First-principles data

We ran OFR2 on PbCrO4 [I4_1/a] and found that its cell volume is 330.4 Å³, its number of atoms in the cell is 24 and its volume per atom is 13.77 Å³.
When Gd2Pd7Si3 [P6/mmm] is calculated with PBE+U, the cell volume is 422.2 Å³ and the number of atoms in the cell is 24.
We ran vdW-DF-cx on PtAsCu6 [Fm-3m] and found that its cell volume (32 atoms) is 404.4 Å³.
We ran HSEsol on BaAu2BAs [I4mm] and found that its cell volume is 231.2 Å³ and its number of atoms in the cell is 10.
When CoAsO3 [R3c] is calculated with SevenNet-l3i5 (machine-learned potential), the cell volume (hexagonal axes, Z = 6) is 379.4 Å³.
We ran DFT (r2SCAN) on Hf12N13 [R-3] and found that its cell volume (hexagonal axes) is 894.0 Å³ and its number of formula units Z is 3.
When SrPa2Se5 [I4/mcm] is calculated with r²SCAN+rVV10, the cell volume is 821.8 Å³, the number of atoms in the cell is 32 and the volume per atom is 25.68 Å³.
When NaScS2 [P6_3/mmc] is calculated with DFT (r2SCAN), the cell volume is 162.4 Å³ and the number of atoms in the cell is 8.
When chalcopyrite ZnGeP2 is calculated with rVV10, the cell volume (16 atoms) is 332.8 Å³.
When Ag2MgTiS4 [I-4] is calculated with DFT (r2SCAN), the cell volume (16 atoms) is 363.2 Å³.
We ran PET-OMat-S+D3(BJ) (machine-learned potential) on W2MoS4Se2 [Cm] and found that its cell volume is 328.8 Å³ and its number of formula units Z is 2.
We ran DFT (r2SCAN) on PbFCl-type BaFBr and found that its cell volume is 152.5 Å³, its number of atoms in the cell is 6 and its volume per atom is 25.42 Å³.
We ran SevenNet-0+D3(BJ) (machine-learned potential) on Cu2Sc2SiGeSe8 [C2] and found that its cell volume is 689.9 Å³ and its number of formula units Z is 2.
We ran DFT (PBE) on Bi2O2Te [I4/mmm] and found that its cell volume (10 atoms) is 212.0 Å³.
When SrNb2O6 [P-31m] is calculated with rSCAN, the cell volume (9 atoms) is 128.7 Å³.
When LiMnFe2S4 [I-42m] is calculated with DFT (r2SCAN), the cell volume (16 atoms) is 317.4 Å³ and the volume per atom is 19.84 Å³.